Calculated properties

According to r2SCAN+U, Ni$_{2}$V$_{2}$O$_{7}$ (space group C2/m) has a net magnetic moment of 0.00 μB/formula unit.